Calculated properties

Al$_{2}$BaTe$_{4}$ [I422]
functional: r2SCAN
net magnetic moment: 0.00 μB per formula unit

In$_{2}$TiY$_{2}$ [Immm]
functional: AM05
remark: another spin order may be lower
total magnetic moment: 1.54 μB per formula unit

PtYAs [P6$_{3}$/mmc]
functional: r2SCAN
magnetic moment: 0.00 μB/formula unit

TiAl$_{6}$Ni$_{6}$SrO$_{18}$ [R$\bar{3}$]
functional: r2SCAN+U
magnetic moment per formula unit: 0.00 μB

Mg8PdPt2 [Immm]
functional: r2SCAN
magnetic moment per formula unit: 0.00 μB

zinc fluorogermanate [Fm$\bar{3}$m]
functional: r2SCAN
total magnetic moment: 0.00 μB/formula unit

MoAlO$_{3}$ [P2$_{1}$/m]
functional: r2SCAN+U
magnetic moment: 0.00 μB/formula unit

ZnMnTe$_{2}$ [R3m]
functional: LDA
remark: not the ground state
net moment per formula unit: 4.95 μB

double perovskite strontium copper tungstate
functional: AM05
remark: other calculations of this phase find no net moment
total magnetic moment: 0.71 μB per formula unit

barium pyroarsenate [Pnma]
functional: r2SCAN
net moment: 0.00 μB/formula unit

Sr2GaUO6 [P21/c]
functional: r2SCAN
magnetic moment: 0.00 μB per formula unit

FeLaB$_{2}$ [P4$_{1}$]
functional: PBE
remark: another spin order may be lower
net moment: 1.04 μB/formula unit

LaCoAs2 [P4/nmm]
functional: PBEsol
magnetic moment: 0.33 μB/formula unit

skutterudite Os$_{4}$CeP$_{12}$
functional: RPBE
M$_{tot}$ per f.u.: 0.00 μ_B

Al$_{10}$Ga$_{2}$CoSc$_{2}$ [P4/mmm]
functional: PBEsol
magnetic moment: 0.00 μB/formula unit

RuKCs$_{2}$H$_{6}$ [Fm$\bar{3}$m]
functional: HSE06
remark: another spin order may be lower
total magnetic moment: 1.0 μB/formula unit

Cr$_{5}$Si [Cmmm]
functional: PBEsol
net magnetisation: 0.00 μB per formula unit

VWS4 [Amm2]
functional: BEEF-vdW
remark: another spin order may be lower
magnetic moment per formula unit: 0.93 μB

PtSr$_{2}$N$_{2}$ [I4/mmm]
functional: r2SCAN
magnetic moment per formula unit: 0.00 μB

phosphorus(III) iodide [R3m]
functional: HSE06+D3
magnetic moment: 0.00 μB per formula unit

B2 MnPt [Pm-3m]
functional: LDA
remark: not the ground state
total magnetic moment: 4.31 μB/formula unit

VNaSb [Pmma]
functional: r2SCAN
magnetic moment: 0.00 μB/formula unit

SnCoIrMn [F$\bar{4}$3m]
functional: HSE06
magnetic moment per formula unit: 5.25 μB

MnUSiO [P4/nmm]
functional: r2SCAN+rVV10
total magnetic moment: 0.00 μB per formula unit